DFT results

compound & space group & functional & unscreened plasma energy of free electrons [eV] & least unscreened plasma energy over polarisations [eV] & lowest plasmon [eV] & sunlight absorbed by an opaque piece [%] & daylight through a 10 nm film [%] & width of hyperbolic range [eV] \\
\hline
Zr$_2$In$_5$ & #127 & r²SCAN & 3.11 & 1.96 & 13.27 & 42 & 22 & 0.00 \\